Calculated properties

* Li9Mo13O24 in C2/m: r2SCAN+U unit cell volume (92 atoms) 996.4 Å³, volume per atom 10.83 Å³
* NbPd in #129: SCAN unit cell volume (Z = 2) 65.51 Å³
* HfPt2Zn in P4/mmm: PET-MAD-S 1.6 (machine-learned potential) unit cell volume (4 atoms) 64.04 Å³
* V2FeNi3Zn6 in I4mm: SevenNet-l3i5 (machine-learned potential) unit cell volume 305.6 Å³, number of formula units Z 2, volume per atom 12.74 Å³
* TaRhIr2 in #123: PET-OMAD-S (machine-learned potential) unit cell volume 57.95 Å³, number of formula units Z 1
* CsRbNiAs2 in #63: r²SCAN unit cell volume (20 atoms) 604.8 Å³, volume per atom 30.24 Å³
* MgY2S3 in #164: GGA-PBEsol unit cell volume (6 atoms) 117.2 Å³
* Sr4ZnHg3O8 in R-3m: r²SCAN unit cell volume (hexagonal axes) 963.4 Å³, number of formula units Z 3, volume per atom 20.07 Å³
* TiPtSi in #216: AM05 unit cell volume (Z = 4) 199.3 Å³, volume per atom 16.61 Å³
* TiSi5C6 in #156: GGA-PBEsol unit cell volume (Z = 1) 128.9 Å³, volume per atom 10.74 Å³
* Cs2RbAlCl6 in #225: rev-vdW-DF2 unit cell volume 1266 Å³, number of formula units Z 4
* TiVMo2O6 in #146: PET-OMat-S (machine-learned potential) (remark: doubtful: it relaxed to a cell whose proportions differ from the given one's by over 8%) unit cell volume (hexagonal axes, 30 atoms) 353.9 Å³
* ErIr4B4 in P42/n: GGA-PBE unit cell volume (18 atoms) 230.8 Å³
* Ru4AuGa5 in P4/mmm: SG4 unit cell volume 139.1 Å³, number of atoms in the cell 10
* FeCoAu2 in #129: r²SCAN unit cell volume 117.6 Å³, number of formula units Z 2
* AgF3 in #15: r²SCAN unit cell volume (16 atoms) 231.5 Å³